DFT (r2SCAN) gives Ho<sub>3</sub>CrB<sub>7</sub> (space group Cmcm) an electric field gradient (EFG) V<sub>zz</sub> at chromium nuclei of 1.60 ×10²¹ V/m², a Cr-site field-gradient asymmetry parameter of 0.20, an absolute value of eQV_zz/h at the chromium nucleus of 5.82 MHz and a highest pure quadrupole resonance frequency of chromium of 2.93 MHz.

WC gives MoTlCl<sub>6</sub> (space group Fm-3m) a magnetization M of 0.12 μB per atom.

hybrid DFT (HSE06) gives K<sub>2</sub>MnCl<sub>5</sub> (space group I4mm) a calculated VBM–CBM gap of 1.84 eV.

r²SCAN+U gives Mg<sub>2</sub>SnVO<sub>6</sub> (space group P1) (T/K = 600) an ω at 50% κ<sub>ph</sub> accumulation (100 nm grains) of 95 cm⁻¹ and an ω at 90% κ<sub>ph</sub> accumulation (100 nm grains) of 309 cm⁻¹.